DFT results

orthorhombic zinc orthostannate (001) [spinel (100)] contacted by cubic TmMg (110) by r2SCAN+rVV10 with HSE06 band edges (remark: this method failed a lab check: a barrier's change between two metals on one substrate; 4f levels left out) → n-type barrier height -0.10 eV, p-type barrier height 2.91 eV
Pmmn Ag3Sn(100) on P21/c Sr2B2O5(100) by r2SCAN+rVV10 with HSE06 band edges (remark: this method failed a lab check: a barrier's change between two metals on one substrate) → n-type barrier height 2.78 eV, p-type barrier height 3.39 eV
Ni3Sn4 on GaN(0001) by r2SCAN with HSE06 band edges (remark: this method failed its lab check) → n-type barrier height 1.03 eV, p-type barrier height 2.12 eV
P63/mmc Pt2B(0001) on Cmc21 Rb2Se3(110) by r2SCAN+rVV10 with HSE06 band edges (remark: this method failed a lab check: a barrier's change between two metals on one substrate) → n-type barrier height 0.807 eV, p-type barrier height 0.737 eV
rock-salt magnesium oxide (100) contacted by cubic holmium monotelluride (100) by r2SCAN+rVV10 with HSE06 band edges (remark: this method failed a lab check: a barrier's change between two metals on one substrate; 4f levels left out) → n-type barrier height 3.89 eV, p-type barrier height 2.80 eV
WN on ZnO(000-1) by r2SCAN with HSE06 band edges (remark: this method failed its lab check) → n-type barrier height 2.15 eV, p-type barrier height 0.34 eV
palladium (111) coating on BaO-terminated barium zirconate (001) by r2SCAN+rVV10 with HSE06 band edges → n-type barrier height 2.60 eV
tetragonal Ga$_{2}$AsP (100) [zincblende (110)] contacted by hexagonal ZrNi$_{3}$ (10$\bar{1}$0) by r2SCAN+rVV10 with HSE06 band edges (remark: this method failed a lab check: a barrier's change between two metals on one substrate) → n-type barrier height 0.98 eV, p-type barrier height 0.78 eV